Computed values

Q: What does EAM (force field) give for trigonal Cu3 Pt2 [P-3m1]?
A: The unit cell volume (5 atoms) is 68.99 Å³ and the volume per atom is 13.80 Å³.

Task: estimate the PBEsol result for MgPd3Au3 [P63/m].
Answer: unit cell volume 222.3 Å³ and number of atoms in the cell 14

Task: estimate the PBEsol result for tetragonal V8 Zn1 [I4/mmm].
Answer: unit cell volume (Z = 2) 234.9 Å³

Q: What does PET-MAD-S 1.6+D3(BJ) (machine-learned potential) give for In2Al3N5 [C2/m]?
A: The unit cell volume is 198.9 Å³, the number of formula units Z is 2 and the volume per atom is 9.947 Å³.